Simulation summary

Q: What does hybrid DFT (HSE06) give for Be<sub>4</sub>As<sub>2</sub>O (R-3, rhombohedral)?
A: The computed least direct gap is 2.38 eV and the computed band gap with spin-orbit coupling is 2.38 eV.

Task: estimate the hybrid DFT (HSE06) result for CsCrP<sub>2</sub>Se<sub>5</sub>S<sub>2</sub> (C2, monoclinic).
Answer: computed least direct gap 2.66 eV

Q: What does r2SCAN+rVV10 give for Ga<sub>2</sub>SiTe<sub>5</sub> (Cc, monoclinic)?
A: The computed least direct gap is 1.13 eV.

Q: What does hybrid DFT (HSE06) give for CaBi<sub>2</sub>O<sub>6</sub> (P-31m, trigonal)?
A: The computed least direct gap is 2.82 eV.

Task: estimate the DFT (r2SCAN) result for LiNbO<sub>2</sub>F<sub>2</sub> (P2<sub>1</sub>/c, monoclinic).
Answer: computed least direct gap 4.09 eV

Q: What does DFT (r2SCAN) give for LiC<sub>4</sub>PN<sub>4</sub>F<sub>2</sub> (Pbcm, orthorhombic)?
A: The computed least direct gap is 6.29 eV.

Q: What does hybrid DFT (HSE06) give for Sr<sub>2</sub>RhTeO<sub>6</sub> (C2/m, monoclinic)?
A: The computed least direct gap is 2.37 eV.

Task: estimate the hybrid DFT (HSE06) result for Cs<sub>2</sub>SiS<sub>3</sub> (C2/m, monoclinic).
Answer: computed least direct gap 4.08 eV, computed band gap with spin-orbit coupling 4.05 eV, density 3.13 g/cm³ and energy above competing phases -45 meV/atom